DFT results

| Formula | Space group | Case | Functional | Result |
|---|---|---|---|---|
| NaPtTeO6 | No. 163 | - | r²SCAN | Drude plasma energy ħΩ_p 0.92 eV; Fermi velocity vF (rms) 0.97 ×10⁵ m/s; ρ0λ product 59.9 ×10⁻¹⁶ Ω m²; lowest plasma frequency ωp 0.57 eV; maximum Drude plasma frequency 1.05 eV; electrical resistivity times electron mean free path (ρ·λ) for transport along the best axis 48.0 ×10⁻¹⁶ Ω m² |
| monoclinic zirconium dioxide | No. 14 | (Ga_Zr + Ga_Zr) complex | PBE0 | pair binding energy ((Ga_Zr–Ga_Zr)^{×} from Ga_Zr^{×} + Ga_Zr^{×}, energy released on pairing) 1.60 eV |
| MoFe2 Laves phase | - | - | r²SCAN | d ln M/d ln V 0.93; bulk modulus 200 GPa |
| Ru2HfSi | No. 225 | H_i | r²SCAN with HSE06 band edges | (+/0) level relative to the valence band maximum 0.81 eV; (+/0) level's depth below the conduction band minimum 0.02 eV |